First-principles data

Y14ScMg (space group Amm2) was studied in r2SCAN, where its Y 4d PDOS at EF (states/eV/Y atom) equals 0.77 and its Sc 3d PDOS at EF (states/eV/Sc atom) equals 0.86.
melt-quenched amorphous Ag–Sb–Se (5 at.% Ag, 32 at.% Sb and 63 at.% Se) was studied in r²SCAN+rVV10 (remark: a learned potential made the glass), where its dens. equals 5.289 g cm⁻³, its elastic modulus equals 21.6 GPa, its avg. bond length equals 2.643 Å and its formation energy equals -0.134 eV per atom.
I-42d MgSiAs2(100) on I-42d ZnGeAs2(100), fit 4 was studied in r²SCAN+rVV10, where its minimum film–substrate interatomic distance equals 2.40 Å.
Within r²SCAN+U+rVV10 and HSE06, C₂H₁₄Mn₂N₂O₁₀P₂ (space group P1, no. 1) is found to have an optical permittivity ε_opt of 2.59, an ionic permittivity of 4.55, a real part of the refractive index of 1.61, a birefringence Δn of 0.040, a reflectance in the transparent region below the gap of 0.055 and an electronic polarisability of 22.4 Å³ per formula unit.
Ba vacancy in BaGeOF4 (space group Pbcm) (in the growth that favours it most) was studied in r²SCAN with HSE06 band edges, where its E_f(q = +2, EF = E_VBM) equals 3.74 eV, its E_f(q = -1, EF = E_VBM) equals 5.42 eV and its E_f(q = -2, EF = E_VBM) equals 7.78 eV.
Within r2SCAN, SrRh₂SnSb (space group P4/nmm, no. 129) is found to have a principal EFG component Vzz at the Sr site of 0.52 ×10²¹ V/m², an electric field gradient asymmetry η at the strontium nucleus of 0.00, an absolute value of the nuclear quadrupole coupling constant of strontium of 3.82 MHz, a highest-frequency Sr NQR line of 0.636 MHz, a principal EFG component Vzz at the Sn site of -6.53 ×10²¹ V/m² and an electric field gradient asymmetry η at the tin nucleus of 0.00.
Within r²SCAN+rVV10, SbAs₃Se₆ (space group P2₁/m, no. 11) is found to have a shear modulus μ of 11.2 GPa, a Young's modulus E of 29.6 GPa, a Poisson ratio (ν) of 0.32, a crystallographic density Dx of 5.31 g cm⁻³, a bulk modulus −V(∂P/∂V) of 24.0 GPa and an elastic anisotropy (universal index) of 9.7.
C2H6Zn (space group P21/c) was studied in rVV10, where its effective mass of electrons equals 0.61 m_e.
When K2TiF6 (P-3m1) is measured, the density is 3.012 g/cm³ (relative density). Within r²SCAN+U+rVV10, K2TiF6 (space group P-3m1) is found to have a crystallographic density Dx of 3.17 g cm⁻³ and an energy relative to the most stable decomposition products of -65 meV atom⁻¹.
Within r2SCAN, BaSrAuGe₂Si (space group Fmmm, no. 69) is found to have a principal EFG component Vzz at the Si site of 2.03 ×10²¹ V/m².
Ba₃O₂S (space group P3̄m1, no. 164) was studied in r2SCAN, where its Fröhlich polaron constant α of conduction electrons equals 2.85, its Eb (electron polaron) equals 121 meV, its conduction-band polaron mass equals 0.96 m_e, its hole Fröhlich coupling constant equals 4.84 and its polaronic binding energy of a hole equals 212 meV.
Ca₂MgNpO₆ (space group P2₁/c, no. 14) was studied in HSE06, where its calculated VBM–CBM gap equals 4.1 eV.
The (101) surface of Sr7NiGa16Te16Se16 (space group P2) (no spin) was studied in r2SCAN, where its surface energy equals 0.2 J m-2.
Within HSE06, the (0001) hexagonal perovskite Ba₃MgSb₂O₉ surface (a half layer of Mg termination above BaO₃, from the bulk band edges) is found to have a surface ionization potential of 5.6 eV.
Pm-3m HoRh(110) on F-43m AlP(110) was studied in r²SCAN+rVV10 (remark: this method failed a lab check: work of separation), where its ideal work of separation equals 2.04 J m-2.
Within r²SCAN+rVV10, C6H9N3O5S (space group Cc) is found to have a bulk modulus B of 22 GPa.
Within r2SCAN, Fe₂Ni₃Rh (space group Cmmm, no. 65) is found to have a μ_Fe of 3.16 μ_B and a μ_Rh of 0.80 μ_B.
Within r2SCAN, CaAlSnH (space group P3m1, no. 156) is found to have a V/N of 21 Å³ per atom.
Within GAM, Ca₃Y (space group Cmmm, no. 65) (at p = 4 GPa) is found to have a calculated VBM–CBM gap of 0.0 eV.
Sc₂HfAl (space group P4/mmm, no. 123) was studied in r2SCAN, where its V/N equals 21 Å³ per atom.
Within r2SCAN, V10Fe (space group C2/m) is found to have a crystallographic density Dx of 6.55 g cm⁻³.
Within r2SCAN, Rb₂KSbF₆ (space group Fm3̄m, no. 225) is found to have a V/N of 21 Å³ per atom.
Within r²SCAN with HSE06 band edges, a N-for-O substitution in lithium metagermanate (space group Cmc2₁, no. 36) (Wyckoff position 4a (0, 0.37, 0.86)) (remark: further charges may be stable) is found to have a full width at half maximum of the emission band at 300 K for electron capture at charge 0 of 0.73 eV.
Within rVV10, Zr₃S₄Te₂ (space group P3̄m1, no. 164) (at p = 6 GPa) is found to have a V/N of 23 Å³ per atom.
The (01-12) surface of InGaO3 (space group R-3) (ending in O over O and In, from the bulk band edges) was studied in r2SCAN, where its surface ionization potential equals 6.8 eV.
CsPbIrH₆ (space group P3m1, no. 156) was studied in PBEsol (remark: without LO-TO splitting), where its top zone-centre optical mode equals 2029 1/cm.
Ta substituting for V in ZrV2B2 (space group I4/mmm) (1 in 10) was studied in PET-MAD-S 1.6 (machine-learned potential), where its substitution energy equals 0.6 eV.
ZnAl (space group R3̄m, no. 166) was studied in r2SCAN, where its nearest-neighbour spacing d(Zn–Zn) equals 2.71 Å and its nearest-neighbour Zn–Al distance equals 2.76 Å.
Within r2SCAN, BaMgCuAs₂ (space group I4̄m2, no. 119) is found to have a principal EFG component Vzz at the Ba site of 1.25 ×10²¹ V/m², an electric field gradient asymmetry η at the barium nucleus of 0.00, an absolute value of the nuclear quadrupole coupling constant of barium of 7.13 MHz, a highest-frequency Ba NQR line of 3.56 MHz, a principal EFG component Vzz at the Mg site of 0.36 ×10²¹ V/m² and an electric field gradient asymmetry η at the magnesium nucleus of 0.00.
A Br-for-S substitution in PtP₂S₆ (space group C2, no. 5) (Wyckoff site 4c, atomic coordinates 0.24, -0.0, 0.76) was studied in HSE06, where its trap level Et − Ev (1+/0) equals 0.86 eV, its trap depth Ec − Et (1+/0) equals 1.05 eV, its trap level Et − Ev (0/1−) equals 1.79 eV and its trap depth Ec − Et (0/1−) equals 0.12 eV.
K2Cu2SSe (space group Amm2) was studied in MACE-MPA-0+D3(BJ) (machine-learned potential), where its wavenumber of the lowest-lying optical phonon at the Brillouin zone centre (negative if imaginary) equals 25.03 1/cm.
Within MACE-MPA-0+D3(BJ) (machine-learned potential), YAuOS (space group Cmme, no. 67) is found to have a Voigt–Reuss–Hill shear modulus of 41.41 GPa, an isotropic Young's modulus in the Voigt–Reuss–Hill (VRH) scheme of 107.7 GPa, a Poisson's ratio (Voigt–Reuss–Hill average) of 0.300, a longitudinal sound speed in the polycrystalline material of 4.204 km/s, an isotropic aggregate VS of 2.245 km/s and a θD from elastic constants of 291.1 K.